Compound; Symmetry; Functional; Fermi-level density of states [per eV per atom]
rhombohedral ScCl; No. 166; r2SCAN+rVV10; 0.60
tetragonal AlTiIr2; No. 139; r²SCAN; 0.22
tetragonal Pt2Sc5Sb; No. 140; r²SCAN; 0.65
tetragonal Ir3MgLa2P4; No. 115; r²SCAN; 0.33
orthorhombic PtPdNb14; No. 65; r²SCAN; 0.91
orthorhombic La4As3Te; No. 47; r2SCAN+rVV10; 0.28
Mg15In; P-6m2; r²SCAN; 0.36
tetragonal Al3Ga2ZnTa2; No. 115; r²SCAN; 0.23
AcPd4Al; Cmmm; r²SCAN; 0.25
rhombohedral AgPt2RhSc4; No. 166; r²SCAN; 0.49
tetragonal Al8PtSc2; No. 123; r²SCAN; 0.29
tetragonal ZnPt5Mg4; No. 123; r²SCAN; 0.20
NiTeS2; R-3m; r²SCAN; 0.47
tetragonal Rh4MgSi6; No. 121; r²SCAN; 0.11
orthorhombic CoY2Si3; No. 69; r²SCAN; 0.35
tetragonal GaPd4Ca2Si3; No. 115; r²SCAN; 0.46